First-principles data

crystal & symmetry & theory & result \\
\hline
nickel nitrate & Pa-3 & HSE & calculated Eg^dir 5.31 eV \\
FeY4Cl4 & C2/c & r2SCAN+rVV10 & calculated Eg^dir 0.10 eV \\
Zn2K2O3 & P2_1/c & HSE & calculated Eg^dir 3.15 eV; calculated Eg^SOC 3.15 eV \\
CoGeB2O6 & R-3 & HSE & calculated Eg^dir 4.96 eV \\
Na2SrOsCl8 & P2/m & r2SCAN+rVV10 & calculated Eg^dir 0.72 eV; calculated Eg^SOC 0.55 eV \\
VMgO3 & Cmcm & r2SCAN+U & calculated Eg^dir 2.53 eV \\
W2USe6 & Cm & HSE06+D3 & calculated Eg^dir 0.48 eV; density ρ 9.48 g/cm^3; formation energy with respect to competing phases 310 meV per atom \\
Pb2SnO4 & P42/mbc & HSE & calculated Eg^dir 3.32 eV; calculated Eg^SOC 3.12 eV; density ρ 8.01 g/cm^3; formation energy with respect to competing phases -18 meV per atom \\